Computed values

Crystal; Symmetry; Theory; Result
V4InGaC2; P-6m2; r2SCAN; (ρλ)_max (worst transport axis) 22.8 ×10⁻¹⁶ Ω m²
Ca2GaRhO6; P21/c; r2SCAN; "(ρλ)_max (worst transport axis) 59.5 ×10⁻¹⁶ Ω m²; charge-current spin polarization Pj -100 %"
Sr3Ir; Cmcm; r²SCAN+rVV10; (ρλ)_max (worst transport axis) 43.7 ×10⁻¹⁶ Ω m²
MgPd2Ga8; C2/m; r2SCAN; (ρλ)_max (worst transport axis) 21.9 ×10⁻¹⁶ Ω m²